Calculated properties

With DFT (r2SCAN), we obtain for TiNbMoAl (No. 99) a mean interband ε2 from 800 to 2500 nm of 45.
Calculations on ScZn2Si (P4/mmm) with DFT (r2SCAN) yield a mean interband ε2 from 800 to 2500 nm of 19.
Calculations on NiCu4Au2 (I4/mmm) with DFT (r2SCAN) yield a mean interband ε2 from 800 to 2500 nm of 33.
Calculations on ZrNiC (P-62m) with DFT (r2SCAN) yield a mean interband ε2 from 800 to 2500 nm of 30.
With DFT (r2SCAN), we obtain for HfTiZnIn (No. 99) a mean interband ε2 from 800 to 2500 nm of 34.
With DFT (r2SCAN), we obtain for ThV2Si2C (No. 123) a mean interband ε2 from 800 to 2500 nm of 35.
With r2SCAN+rVV10, we obtain for PtV2S6 (No. 12) a mean interband ε2 from 800 to 2500 nm of 11.
Calculations on Hf4CuAu (No. 123) with DFT (r2SCAN) yield a mean interband ε2 from 800 to 2500 nm of 38.